LaYSc₂O₆ [Cm, no. 8] was studied in DFT-LDA, where its volume of the unit cell (Z = 2) equals 253.0 Å³ and its volume per atom equals 12.65 Å³.

SiSSe [Ima2, no. 46] was studied in optB86b-vdW (remark: doubtful: it relaxed to a cell whose proportions differ from the given one's by over 8%), where its unit-cell volume equals 313.8 Å³, its number of atoms in the cell equals 12 and its volume per atom equals 26.15 Å³.

Sc₂Si₃Ge [Pm, no. 6] was studied in r²SCAN, where its unit cell volume equals 103.5 Å³, its number of formula units Z equals 1 and its volume per atom equals 17.26 Å³.

D03 Fe₃Ni was studied in r²SCAN, where its conventional cell volume (Z = 4) equals 185.1 Å³.

Within GGA-PBE, SrPbHfTiO₆ [I4̄, no. 82] is found to have a unit cell volume (Z = 2) of 262.9 Å³.

Y₃Au₄As₄ [Immm, no. 71] was studied in PET-OMat-S (machine-learned potential), where its unit cell volume (22 atoms) equals 481.2 Å³.

Within DFT-LDA, Fe3Ge [Pm-3m] is found to have a unit cell volume (Z = 1) of 44.38 Å³ and a volume per atom of 11.10 Å³.

Ta₃Mo₂C₂N₃ [Amm2, no. 38] was studied in r2SCAN+rVV10, where its volume of the unit cell equals 211.2 Å³ and its number of atoms in the cell equals 20.

CdBeSeTe [R3m, no. 160] was studied in PET-OMat-S+D3(BJ) (machine-learned potential), where its unit-cell volume (hexagonal axes) equals 299.7 Å³ and its number of atoms in the cell equals 12.

Within r²SCAN, Ru2IrCuAl2 [P4/mmm] is found to have a cell volume (Z = 1) of 78.76 Å³.

Cs2PbSe3 [Cmce] was studied in r²SCAN, where its conventional cell volume (Z = 8) equals 1832 Å³.

Within r²SCAN, W₃MoGe₂Si₆ [C2/m, no. 12] is found to have a volume of the conventional unit cell of 331.7 Å³ and a number of formula units Z of 2.

Bi4PO4Cl [C2/m] was studied in MACE-MPA-0+D3(BJ) (machine-learned potential), where its unit cell volume equals 381.3 Å³ and its number of formula units Z equals 2.

Within MACE-MPA-0 (machine-learned potential), CoPdGeSi₃ [R3m, no. 160] is found to have a unit-cell volume (hexagonal axes) of 270.7 Å³, a number of formula units Z of 3 and a volume per atom of 15.04 Å³.

KH2PO3S [Cm] was studied in PET-OMat-S+D3(BJ) (machine-learned potential), where its unit cell volume (16 atoms) equals 226.0 Å³ and its volume per atom equals 14.12 Å³.

WZ AlAs was studied in PBE+D3, where its volume of the unit cell equals 94.14 Å³ and its number of atoms in the cell equals 4.